Simulation summary

Crystal; Symmetry; Theory; Volume of the unit cell (hexagonal axes) [Å³]; Number of formula units Z
La2O3; R-3c; r2SCANh; 527.1; 6